Computed values

According to Stillinger-Weber (force field), the mercury zinc selenide HgZn$_2$Se$_3$ (space group #5) has a volume of the unit cell (12 atoms) of 271.9 Å³.
At the r2SCAN+U+rVV10 level, the bismuth nickel oxide BiNi$_3$O$_6$ (space group #148) shows a volume of the unit cell (hexagonal axes, Z = 6) of 637.2 Å³.
According to PBEsol, Pt$_2$Al$_3$ intermetallic (space group #194) has a volume of the unit cell of 169.5 Å³ and a number of atoms in the cell of 10.
At the r²SCAN level, the sodium zinc aluminum oxide NaZn$_2$AlO$_4$ (space group #121) shows a volume of the unit cell (16 atoms) of 188.4 Å³.
According to PET-OMat-S (machine-learned potential), the mercury indium lead bromide HgIn$_2$PbBr$_4$ (space group #12) has a volume of the unit cell of 574.2 Å³, a number of atoms in the cell of 16 and a volume per atom of 35.89 Å³.
According to r²SCAN, Nb3VC2 (space group P3m1) has a volume of the unit cell of 80.02 Å³ and a number of formula units Z of 1.
According to r²SCAN, SbAs (space group #62) has a volume of the unit cell (Z = 4) of 229.1 Å³ and a volume per atom of 28.64 Å³.
At the HSE06 level, CsCuS (space group Cmcm) shows a volume of the unit cell (12 atoms) of 415.7 Å³ and a volume per atom of 34.64 Å³.
At the r2SCAN+rVV10 level, C28H40O2 (space group P-1) shows a volume of the unit cell of 580.3 Å³ and a number of atoms in the cell of 70.
According to SG4, TaVNi$_8$ intermetallic (space group #47) has a volume of the unit cell (10 atoms) of 113.2 Å³.
At the r²SCAN level, the yttrium iron gallium selenide Y$_2$Fe$_3$Ga$_3$Se$_{12}$ (space group #173) shows a volume of the unit cell (Z = 2) of 1048 Å³.
At the rVV10 level, SnGeTe3 (space group P-31m) shows a volume of the unit cell of 325.7 Å³ and a number of atoms in the cell of 10.